SrNi3Ga2 (P6/mmm, No. 191) by r²SCAN → hull distance 0.0 meV atom⁻¹, cohesion energy 3.96 eV per atom, electronic density of states at the Fermi level N(EF) 0.25 per eV per atom, bare electronic specific heat coefficient γ 3.48 mJ/(mol K²), density ρ 7.14 g/cc
SrIr3B2 (P6/mmm, No. 191) by r²SCAN → hull distance 34 meV atom⁻¹, cohesion energy 6.50 eV per atom, electronic density of states at the Fermi level N(EF) 0.16 per eV per atom, bare electronic specific heat coefficient γ 2.28 mJ/(mol K²), density ρ 13.86 g/cc, heat of formation with spin-orbit effects included -0.551 eV per atom
Sc5NiIr4 (P4/mmm, No. 123) by r²SCAN → hull distance 13 meV atom⁻¹, cohesion energy 6.32 eV per atom, electronic density of states at the Fermi level N(EF) 0.31 per eV per atom, bare electronic specific heat coefficient γ 7.3 mJ/(mol K²), density ρ 10.65 g/cc, binding energy per atom relative to free atoms (SOC included) 6.01 eV per atom
Sc2Cu3Au (P4mm, No. 99) by r²SCAN → hull distance 30 meV atom⁻¹, cohesion energy 4.27 eV per atom, electronic density of states at the Fermi level N(EF) 0.34 per eV per atom, bare electronic specific heat coefficient γ 4.80 mJ/(mol K²), density ρ 8.38 g/cc, heat of formation with spin-orbit effects included -0.418 eV per atom
Y2NiPt3Si4 (P-4m2, No. 115) by r²SCAN → hull distance 2 meV atom⁻¹, cohesion energy 5.95 eV per atom, electronic density of states at the Fermi level N(EF) 0.48 per eV per atom, bare electronic specific heat coefficient γ 11.2 mJ/(mol K²), density ρ 9.31 g/cc, heat of formation with spin-orbit effects included -1.090 eV per atom
Sr3O2F (Cmcm, No. 63) by r²SCAN → hull distance 100 meV atom⁻¹, cohesion energy 4.93 eV per atom, electronic density of states at the Fermi level N(EF) 0.13 per eV per atom, bare electronic specific heat coefficient γ 1.86 mJ/(mol K²), density ρ 3.80 g/cc
Rh4SiB (C2/c, No. 15) by r²SCAN → hull distance 42 meV atom⁻¹, cohesion energy 5.93 eV per atom, electronic density of states at the Fermi level N(EF) 0.56 per eV per atom, bare electronic specific heat coefficient γ 7.86 mJ/(mol K²), density ρ 9.48 g/cc
ScCrGe2 (Pbam, No. 55) by r²SCAN → hull distance 0.0 meV atom⁻¹, cohesion energy 4.33 eV per atom, electronic density of states at the Fermi level N(EF) 0.37 per eV per atom, bare electronic specific heat coefficient γ 3.52 mJ/(mol K²), density ρ 6.02 g/cc
Cu2GeSiTe4 (Fmm2, No. 42) by r²SCAN+rVV10 → hull distance 107 meV atom⁻¹, cohesion energy 3.39 eV per atom, electronic density of states at the Fermi level N(EF) 0.03 per eV per atom, bare electronic specific heat coefficient γ 0.56 mJ/(mol K²), density ρ 5.66 g/cc, heat of formation with spin-orbit effects included 0.011 eV per atom
SrIrIn3 (P2_1/m, No. 11) by r²SCAN → hull distance 49 meV atom⁻¹, cohesion energy 3.67 eV per atom, electronic density of states at the Fermi level N(EF) 0.44 per eV per atom, bare electronic specific heat coefficient γ 5.20 mJ/(mol K²), density ρ 8.33 g/cc, heat of formation with spin-orbit effects included -0.446 eV per atom
Nb2Mn3Ir (C2/m, No. 12) by r²SCAN → hull distance 29 meV atom⁻¹, cohesion energy 5.21 eV per atom, electronic density of states at the Fermi level N(EF) 0.91 per eV per atom, bare electronic specific heat coefficient γ 12.84 mJ/(mol K²), density ρ 10.01 g/cc, heat of formation with spin-orbit effects included -0.275 eV per atom
Pd2GaTe (P2_1/c, No. 14) by r²SCAN → hull distance 32 meV atom⁻¹, cohesion energy 3.83 eV per atom, electronic density of states at the Fermi level N(EF) 0.33 per eV per atom, bare electronic specific heat coefficient γ 3.08 mJ/(mol K²), density ρ 8.94 g/cc, heat of formation with spin-orbit effects included -0.493 eV per atom
Hf2Rh6B (Fm-3m, No. 225) by r²SCAN → hull distance 0.0 meV atom⁻¹, cohesion energy 6.64 eV per atom, electronic density of states at the Fermi level N(EF) 0.61 per eV per atom, bare electronic specific heat coefficient γ 12.96 mJ/(mol K²), density ρ 12.85 g/cc, heat of formation with spin-orbit effects included -0.912 eV per atom
Mg5CuZn (P4/mmm, No. 123) by r²SCAN → hull distance 85 meV atom⁻¹, cohesion energy 1.99 eV per atom, electronic density of states at the Fermi level N(EF) 0.35 per eV per atom, bare electronic specific heat coefficient γ 5.74 mJ/(mol K²), density ρ 3.02 g/cc
Sr2Rh3Sb4 (Fmmm, No. 69) by r²SCAN → hull distance 122 meV atom⁻¹, cohesion energy 4.04 eV per atom, electronic density of states at the Fermi level N(EF) 0.42 per eV per atom, bare electronic specific heat coefficient γ 8.82 mJ/(mol K²), density ρ 7.43 g/cc, heat of formation with spin-orbit effects included -0.691 eV per atom
Ca2LaZn3 (Cmmm) by r²SCAN → hull distance 27 meV atom⁻¹, cohesion energy 2.36 eV per atom, electronic density of states at the Fermi level N(EF) 0.67 per eV per atom, bare electronic specific heat coefficient γ 9.48 mJ/(mol K²), density ρ 4.56 g/cc
Pd5PtBi2 (Pbam, No. 55) by r²SCAN → hull distance 51 meV atom⁻¹, cohesion energy 4.02 eV per atom, electronic density of states at the Fermi level N(EF) 0.93 per eV per atom, bare electronic specific heat coefficient γ 17.60 mJ/(mol K²), density ρ 13.74 g/cc, heat of formation with spin-orbit effects included -0.112 eV per atom
YPd2Ga3 (Cmcm, No. 63) by r²SCAN → hull distance 85 meV atom⁻¹, cohesion energy 4.18 eV per atom, electronic density of states at the Fermi level N(EF) 0.51 per eV per atom, bare electronic specific heat coefficient γ 7.14 mJ/(mol K²), density ρ 7.98 g/cc
ScHf2Fe4Si4 (C2/m, No. 12) by r²SCAN → hull distance 30 meV atom⁻¹, cohesion energy 5.52 eV per atom, electronic density of states at the Fermi level N(EF) 0.21 per eV per atom, bare electronic specific heat coefficient γ 5.5 mJ/(mol K²), density ρ 7.63 g/cc, heat of formation with spin-orbit effects included -0.603 eV per atom
Ba8Au2S (C2/m, No. 12) by r²SCAN → hull distance 72 meV atom⁻¹, cohesion energy 3.06 eV per atom, electronic density of states at the Fermi level N(EF) 0.70 per eV per atom, bare electronic specific heat coefficient γ 18.1 mJ/(mol K²), density ρ 4.49 g/cc, heat of formation with spin-orbit effects included -0.682 eV per atom
Ti2TaSn (P4/mmm) by r²SCAN → hull distance 28 meV atom⁻¹, cohesion energy 5.42 eV per atom, electronic density of states at the Fermi level N(EF) 0.62 per eV per atom, bare electronic specific heat coefficient γ 5.84 mJ/(mol K²), density ρ 9.07 g/cc, heat of formation with spin-orbit effects included -0.270 eV per atom
Pt3B (Imm2) by r²SCAN → hull distance 60 meV atom⁻¹, cohesion energy 5.99 eV per atom, electronic density of states at the Fermi level N(EF) 0.41 per eV per atom, bare electronic specific heat coefficient γ 3.88 mJ/(mol K²), density ρ 18.34 g/cc, heat of formation with spin-orbit effects included -0.144 eV per atom
CrRhPd2 (P4/mmm, No. 123) by r²SCAN → hull distance 74 meV atom⁻¹, cohesion energy 4.37 eV per atom, electronic density of states at the Fermi level N(EF) 1.24 per eV per atom, bare electronic specific heat coefficient γ 11.68 mJ/(mol K²), density ρ 10.63 g/cc
LaMg3Zn (P2_1/m, No. 11) by r²SCAN → hull distance 72 meV atom⁻¹, cohesion energy 2.24 eV per atom, electronic density of states at the Fermi level N(EF) 0.75 per eV per atom, bare electronic specific heat coefficient γ 8.90 mJ/(mol K²), density ρ 3.73 g/cc